Si15.3Y14.2Al9.8O48.5N12.1 glass by r2SCAN+rVV10 (remark: a learned potential made the glass) => average Born effective charge of Al 2.74 e, average Born effective charge of N -2.34 e, average Born effective charge of O -2.04 e, average Born effective charge of Si 3.14 e, average Born effective charge of Y 3.68 e
amorphous In75Zn13Ge12 oxide by r2SCAN+rVV10 (remark: a learned potential made the glass) => average Born effective charge of Ge 3.36 e, average Born effective charge of In 3.24 e, average Born effective charge of O -2.09 e, average Born effective charge of Zn 2.19 e
Ga-Sn-O glass (cation ratio Ga:Sn = 89:11) by r2SCAN+rVV10 (remark: a learned potential made the glass) => average Born effective charge of Ga 2.99 e, average Born effective charge of O -1.99 e, average Born effective charge of Sn 3.98 e
Ge3Se3S4 glass by r2SCAN+rVV10 (remark: a learned potential made the glass) => average Born effective charge of Ge 2.46 e, average Born effective charge of S -1.26 e, average Born effective charge of Se -0.80 e